formula; space group; functional; unit cell volume (6 atoms) [Å³]
HfTiO4; P-4m2; MACE-MPA-0 (machine-learned potential); 64.26